Computed values

Within r2SCAN, harmonic, at constant volume, Mn$_2$Ga$_3$ in P4/m is found to have a harmonic heat capacity C$_V$ at 298 K (r2SCAN) of 118.5 J/(mol K).
Sc$_5$N$_4$ in C2/m was studied in r2SCAN, harmonic, at constant volume, where its harmonic heat capacity C$_V$ at 298 K (r2SCAN) equals 173.7 J/(mol K).
ScNi$_4$Zn$_8$ in I4/mmm (element: Sc) was studied in r2SCAN, harmonic, at constant volume, where its harmonic heat capacity C$_V$ at 298 K (r2SCAN) equals 306 J/(mol K).
ordered PdIn$_{0.5}$Al$_{0.5}$ in Fm-3m was studied in r2SCAN, harmonic, at constant volume, where its harmonic heat capacity C$_V$ at 298 K (r2SCAN) equals 47.8 J/(mol K).
Within r2SCAN, harmonic, at constant volume, NaAuIn2 in Cmcm is found to have a harmonic heat capacity C$_V$ at 298 K (r2SCAN) of 97.2 J/(mol K).
Within r2SCAN, harmonic, at constant volume, ordered Ba$_{1.5}$Sr$_{1.5}$Au$_2$Al$_2$O$_5$ in R3 (element: Au) is found to have a harmonic heat capacity C$_V$ at 298 K (r2SCAN) of 244 J/(mol K).
Within r2SCAN, harmonic, at constant volume, Y3AlN in Pm-3m is found to have a harmonic heat capacity C$_V$ at 298 K (r2SCAN) of 112.5 J/(mol K).
Within r2SCAN+rVV10, harmonic, at constant volume, Sn$_3$Te$_4$ in R-3m is found to have a harmonic heat capacity C$_V$ at 298 K (r2SCAN) of 171.5 J/(mol K).
Within r2SCAN+rVV10, harmonic, at constant volume, Cd$_6$InSb$_4$I$_3$ in R3 is found to have a harmonic heat capacity C$_V$ at 298 K (r2SCAN) of 342 J/(mol K).
NiMoN$_2$ in P6$_3$/mmc was studied in r2SCAN, harmonic, at constant volume, where its harmonic heat capacity C$_V$ at 298 K (r2SCAN) equals 72.4 J/(mol K).
Within r2SCAN, harmonic, at constant volume, Y$_2$Ge$_3$ in P-1 is found to have a harmonic heat capacity C$_V$ at 298 K (r2SCAN) of 119.5 J/(mol K).
Within r2SCAN, harmonic, at constant volume, RbSc(SeO$_3$)$_2$ in P6$_3$mc is found to have a harmonic heat capacity C$_V$ at 298 K (r2SCAN) of 195 J/(mol K).
AgCuGa$_2$O$_4$ in P-6m2 was studied in r2SCAN, harmonic, at constant volume, where its harmonic heat capacity C$_V$ at 298 K (r2SCAN) equals 156.0 J/(mol K).
AuGa$_2$ in Fm-3m was studied in r2SCAN, harmonic, at constant volume, where its harmonic heat capacity C$_V$ at 298 K (r2SCAN) equals 72.6 J/(mol K).
La$_3$AgGeS$_7$ in P6$_3$ (element: Ag) was studied in r2SCAN, harmonic, at constant volume, where its harmonic heat capacity C$_V$ at 298 K (r2SCAN) equals 276 J/(mol K).
Be$_2$B$_2$O$_5$ in P2$_1$ was studied in r2SCAN, harmonic, at constant volume, where its harmonic heat capacity C$_V$ at 298 K (r2SCAN) equals 104.4 J/(mol K).